Computed values

r2SCAN+rVV10 gives Pd₂Cu₂InSn in I4mm ((110) biaxial strain, ε = +1.6%) a density of states within about 0.2 eV of the Fermi level of 0.364 states/eV per atom, an energy relative to the unstrained cell of 5.253 meV/atom and a mean in-plane stress, positive in tension of 3.153 GPa.
r2SCAN+rVV10 gives sanguite (KCuCl₃) in P2₁/c an electron effective mass of 7.10 electron masses.
r²SCAN gives Y₅CuZn₄ in P4/mmm a reflectance (450 nm) of 45 %, a reflectance (550 nm) of 47 %, a reflectance (633 nm) of 48 % and a reflectance (650 nm) of 48 %.
r2SCAN+rVV10 with HSE06 band edges gives Zr on Sc's site in Na3NdSc2Te6 in C2/m (in the growth that favours it most) a formation energy with Fermi level in mid gap of -0.08 eV.
r²SCAN gives TiGe₂ in Cmcm an absorption of a small sphere in water (400 to 700 nm) of 8.5 μm²/μm³ and an absorption of a small sphere in water (700 to 1350 nm) of 3.4 μm²/μm³.
r2SCAN+U gives Mn3B7O13Cl in F-43c a distance to the next valence band of its spin of 0.00 eV.
HSE predicts that Co₂C in Pnnm (remark: without LO-TO splitting) has a highest zone-center phonon of 666 cm⁻¹.
r²SCAN gives PtSiS in Pca2₁ (at a pressure of 10 GPa) (remark: without LO-TO splitting) a highest zone-center phonon of 483 cm⁻¹.
r2SCAN+rVV10 predicts that Ba₂NiRhBi₄ in Amm2 has a reflectance (450 nm) of 41 %, a reflectance (550 nm) of 47 %, a reflectance (633 nm) of 49 % and a reflectance (650 nm) of 49 %.
r²SCAN gives ZnTiTeO₆ in P3̄1c an electron density of states mass of 1.3 m_e, an effective density of conduction states at 300 K of 3.9e+19 per cm³, a distance to the next conduction band of 0.00 eV, a hole mass of 5.3 m_e, a hole density of states mass of 20 m_e and an effective density of valence states at 300 K of 2.3e+21 per cm³.
r2SCAN + spin-orbit coupling predicts that electrons as charge carriers in RbC₄N₅ in P2₁/c (remark: The electrons are so heavy that they may hop rather than move in bands, which the calculation assumes) has a highest power factor over relaxation time (300 K) of 4.2 ×10¹⁰ W/(m K² s), a highest power factor over relaxation time (600 K) of 4.2 ×10¹⁰ W/(m K² s) and a highest power factor over relaxation time (900 K) of 3.8 ×10¹⁰ W/(m K² s).
optB88-vdW predicts that AgBa₂Br₅ in C2/c (with the lattice vectors of AgPb₂Br₅) has a calculated smallest direct gap of 2.232 eV.
r²SCAN gives Ta₁₂Au₆N₅ in C2/m a bulk modulus of 226 GPa.
r²SCAN gives TiAl3-type Pd₃Tl a formation energy of -0.2 eV per atom.
r2SCAN+D3(BJ) predicts that Nb₄Se₃S₅ in Cm (Cm atomic arrangement with 58% mixed pairs) has a lattice constant a of 11.81 Å, a lattice constant b of 6.824 Å, a lattice constant c of 6.064 Å, a density of 5.222 g/cm³, a mean distance to the nearest neighbour of 2.502 Å and a β of the conventional cell of 90.71 °.
r²SCAN predicts that CaLa₂Pt₄Ge₃ in P4̄m2 has a Poisson ratio of 0.41, a density of 10.5 g/cm³, a hydrostatic bulk modulus of 105 GPa and a longitudinal sound speed of 3.53 km/s.